Simulation summary

K$_{2}$Te (potassium telluride) in #225
functional: r2SCAN
cell volume: 548.7 Å³
number of formula units Z: 4

In$_{2}$Sn$_{2}$Sr in #164
functional: r2SCAN
cell volume V: 158.5 Å³
number of atoms in the cell: 5
volume per atom: 31.70 Å³

N$_{2}$SeZr$_{2}$ in #164
functional: r2SCAN
unit cell volume: 76.80 Å³
number of atoms in the cell: 5

InMg$_{2}$O$_{6}$Ta in #146
functional: r2SCAN
cell volume (hexagonal axes): 336.0 Å³
number of atoms in the cell: 30

Al$_{2}$Ga$_{3}$Sb$_{5}$ in #5
functional: r²SCAN+D4
cell volume V: 575.0 Å³
number of formula units Z: 2

InTi$_{3}$ in #221
functional: r2SCAN
unit cell volume (4 atoms): 71.66 Å³

Ba$_{2}$O$_{6}$SnZr in #225
functional: HSE06
unit cell volume (Z = 4): 573.6 Å³

Au$_{2}$VZr$_{5}$ in #115
functional: r2SCAN
unit cell volume: 160.0 Å³
number of formula units Z: 1
volume per atom: 20.00 Å³

Sr$_{3}$N$_{2}$ (strontium nitride) in #164
functional: PET-OMat-S (machine-learned potential)
volume of the conventional unit cell: 129.5 Å³
number of formula units Z: 1

Al$_{2}$Pt in #140
functional: PBEsol
unit cell volume (12 atoms): 193.0 Å³

Al$_{4}$Cu$_{3}$Ru in #123
functional: PBEsol
cell volume V: 104.0 Å³
number of atoms in the cell: 8
volume per atom: 12.99 Å³

orthorhombic dicalcium germanide
functional: LAK
unit cell volume: 337.2 Å³
number of formula units Z: 4

Co$_{2}$Ge (dicobalt germanide) in #62
functional: r2SCAN
unit-cell volume (Z = 4): 136.1 Å³

hexagonal-diamond Ge in P63/mmc
functional: PBE
volume of the conventional unit cell: 95.43 Å³
number of atoms in the cell: 4

ScYN2 in P4/mmm
functional: PBEsol
cell volume V: 51.32 Å³
number of atoms in the cell: 4

Rh2CdMg3 in Cmmm
functional: r²SCAN+D3(BJ)
cell volume: 190.6 Å³
number of formula units Z: 2
volume per atom: 15.88 Å³

Tl3TaTe4 in I-43m
functional: PBEsol
cell volume: 548.4 Å³
number of formula units Z: 2

KY(SO4)2 in R32
functional: HSE06
volume of the conventional unit cell (hexagonal axes): 561.6 Å³
number of formula units Z: 3

BaPt$_{4}$Y in #216
functional: MACE-MPA-0 (machine-learned potential)
cell volume (Z = 4): 490.1 Å³
volume per atom: 20.42 Å³

C$_{2}$TaW in #166
functional: r²SCAN+rVV10
unit cell volume (hexagonal axes, 12 atoms): 128.0 Å³
volume per atom: 10.67 Å³

AgCuHf$_{2}$ in #123
functional: WC
unit-cell volume: 70.41 Å³
number of formula units Z: 1
volume per atom: 17.60 Å³

Al$_{2}$TaTi in #123
functional: PBE
unit cell volume (4 atoms): 66.21 Å³

Li$_{2}$S$_{2}$Sr in #164
functional: mBEEF
volume of the unit cell: 101.4 Å³
number of formula units Z: 1

Mg$_{6}$SeTe$_{5}$ in #146
functional: PET-OMat-S (machine-learned potential)
conventional cell volume (hexagonal axes): 1193 Å³
number of formula units Z: 3

PtRhVW in #47
functional: HSE06
unit cell volume (4 atoms): 56.51 Å³

PbSc$_{2}$Te$_{4}$ in #63
functional: r²SCAN+rVV10
volume of the conventional unit cell (28 atoms): 849.2 Å³
volume per atom: 30.33 Å³

IrS$_{2}$ (iridium disulfide) in #166
functional: rev-vdW-DF2
unit cell volume (hexagonal axes): 168.8 Å³
number of atoms in the cell: 9

Ga2AlAs3 in I-4m2
functional: BEEF-vdW
cell volume: 287.7 Å³
number of atoms in the cell: 12

SnGe5 in P3m1
functional: TPSS
unit cell volume (6 atoms): 154.4 Å³
volume per atom: 25.73 Å³

InPd$_{5}$ in #187
functional: HSE06
unit-cell volume (6 atoms): 96.51 Å³

AgAlGa$_{4}$Se$_{8}$ in #111
functional: HSE06
cell volume (14 atoms): 354.8 Å³

TaMo3Au2 in Amm2
functional: EAM (force field)
remark: doubtful: it relaxed to a cell whose proportions differ from the given one's by over 8%
unit cell volume: 201.3 Å³
number of atoms in the cell: 12